First-principles data

O-In glass (40 at.% In, balance O), nitrogen at an interstitial site / DFT-HSE06 (remark: this method failed its lab check; a learned potential made the glass; often metastable) / σ[ε(+1/0)] over sites, level referenced to the VBM 0.20 eV / σ[ε(0/-1)] over sites, level referenced to the VBM 0.15 eV / σ[ε(-1/-2)] over sites, level referenced to the VBM 0.36 eV / σ[ε(-2/-3)] over sites, level referenced to the VBM 0.44 eV / σ[ε(+1/-1)] over sites, level referenced to the VBM 0.14 eV / σ[ε(0/-2)] over sites, level referenced to the VBM 0.22 eV